r2SCAN+U predicts that BaBi2CoO2(PO4)2 (P21/c) has a field gradient Vzz (Ba) of -7.89 ×10²¹ V/m², a field gradient's asymmetry (Ba) of 0.27, a quadrupole coupling size (Ba) of 45.1 MHz, a highest NQR line (Ba) of 22.8 MHz, a field gradient Vzz (Co) of 9.85 ×10²¹ V/m² and a field gradient's asymmetry (Co) of 0.20.
r2SCAN+rVV10 gives Ba2Y2Bi2S (I4/mmm) a field gradient Vzz (Bi) of -9.58 ×10²¹ V/m², a field gradient's asymmetry (Bi) of 0.00, a quadrupole coupling size (Bi) of 97.7 MHz, a highest NQR line (Bi) of 16.3 MHz, a field gradient Vzz (S) of 2.32 ×10²¹ V/m² and a field gradient's asymmetry (S) of 0.00.
DFT-r2SCAN predicts that Nb3GaCN (P-3m1) has a field gradient Vzz (Ga) of -14.2 ×10²¹ V/m², a field gradient's asymmetry (Ga) of 0.00, a quadrupole coupling size (Ga) of 58.8 MHz, a highest NQR line (Ga) of 29.4 MHz, a field gradient Vzz (C) of -0.18 ×10²¹ V/m² and a field gradient's asymmetry (C) of 0.00.
DFT-r2SCAN gives Hf2TaNbC4 (P2/m) a field gradient Vzz (Ta) of -5.29 ×10²¹ V/m², a field gradient's asymmetry (Ta) of 0.14, a quadrupole coupling size (Ta) of 406 MHz, a highest NQR line (Ta) of 86.8 MHz, a field gradient Vzz (Nb) of -2.30 ×10²¹ V/m² and a field gradient's asymmetry (Nb) of 0.03.
DFT-r2SCAN predicts that NbPtAuZn (P4mm) has a field gradient Vzz (Nb) of 0.83 ×10²¹ V/m², a field gradient's asymmetry (Nb) of 0.00, a quadrupole coupling size (Nb) of 6.43 MHz, a highest NQR line (Nb) of 1.07 MHz and a field gradient Vzz (Zn) of -0.02 ×10²¹ V/m².
DFT-r2SCAN gives BaZnGe (P63/mmc) a field gradient Vzz (Ba) of -5.53 ×10²¹ V/m², a field gradient's asymmetry (Ba) of 0.00, a quadrupole coupling size (Ba) of 31.5 MHz, a highest NQR line (Ba) of 15.8 MHz, a field gradient Vzz (Zn) of 10.6 ×10²¹ V/m² and a field gradient's asymmetry (Zn) of 0.00.
r2SCAN+rVV10 gives C18H30N8NiO10 (P-1) a field gradient Vzz (Ni) of -4.18 ×10²¹ V/m², a field gradient's asymmetry (Ni) of 0.10, a quadrupole coupling size (Ni) of 16.4 MHz and a highest NQR line (Ni) of 8.20 MHz.
r2SCAN+rVV10 gives C14H18I2N2 (P21/c) a field gradient Vzz (N) of -1.57 ×10²¹ V/m², a field gradient's asymmetry (N) of 0.37, a quadrupole coupling size (N) of 0.775 MHz, a highest NQR line (N) of 0.652 MHz, a field gradient Vzz (I) of 2.00 ×10²¹ V/m² and a field gradient's asymmetry (I) of 0.58.
DFT-r2SCAN predicts that TiRh4Zn2Si (P4/mmm) has a field gradient Vzz (Ti) of 0.62 ×10²¹ V/m², a field gradient's asymmetry (Ti) of 0.00, a quadrupole coupling size (Ti) of 3.69 MHz, a highest NQR line (Ti) of 0.791 MHz, a field gradient Vzz (Rh) of -1.81 ×10²¹ V/m² and a field gradient's asymmetry (Rh) of 0.86.
r2SCAN+rVV10 gives SbAsP2 (Cm) a field gradient Vzz (Sb) of -19.3 ×10²¹ V/m², a field gradient's asymmetry (Sb) of 0.11, a quadrupole coupling size (Sb) of 253 MHz, a highest NQR line (Sb) of 75.7 MHz, a field gradient Vzz (As) of -14.9 ×10²¹ V/m² and a field gradient's asymmetry (As) of 0.31.
r2SCAN+rVV10 gives TlAuBr2Cl2 (C2/c) a field gradient Vzz (Tl) of 1.61 ×10²¹ V/m², a field gradient Vzz (Br) of 57.4 ×10²¹ V/m², a field gradient's asymmetry (Br) of 0.06, a quadrupole coupling size (Br) of 429 MHz and a highest NQR line (Br) of 214 MHz.
DFT-r2SCAN predicts that LaPdGe (I41md) has a field gradient Vzz (La) of -4.87 ×10²¹ V/m², a field gradient's asymmetry (La) of 0.38, a quadrupole coupling size (La) of 24.3 MHz, a highest NQR line (La) of 5.13 MHz, a field gradient Vzz (Pd) of 15.7 ×10²¹ V/m² and a field gradient's asymmetry (Pd) of 0.03.
DFT-r2SCAN predicts that CsMgZn3P3 (Pmm2) has a field gradient Vzz (Cs) of -4.16 ×10²¹ V/m², a field gradient's asymmetry (Cs) of 0.10, a quadrupole coupling size (Cs) of 0.345 MHz, a highest NQR line (Cs) of 0.074 MHz, a field gradient Vzz (Mg) of -1.47 ×10²¹ V/m² and a field gradient's asymmetry (Mg) of 0.53.
r2SCAN+rVV10 predicts that BaAl2Te4 (P4/nbm) has a field gradient Vzz (Ba) of 4.12 ×10²¹ V/m², a field gradient's asymmetry (Ba) of 0.00, a quadrupole coupling size (Ba) of 23.5 MHz, a highest NQR line (Ba) of 11.8 MHz, a field gradient Vzz (Te) of -25.0 ×10²¹ V/m² and a field gradient's asymmetry (Te) of 0.41.
DFT-r2SCAN gives CoSnSb (Pmn21) a field gradient Vzz (Sb) of -20.3 ×10²¹ V/m², a field gradient's asymmetry (Sb) of 0.55, a quadrupole coupling size (Sb) of 266 MHz and a highest NQR line (Sb) of 75.9 MHz.
DFT-r2SCAN gives Y3MgAgAu2In2 (Amm2) a field gradient Vzz (In) of -7.35 ×10²¹ V/m², a field gradient's asymmetry (In) of 0.20, a quadrupole coupling size (In) of 137 MHz and a highest NQR line (In) of 22.8 MHz.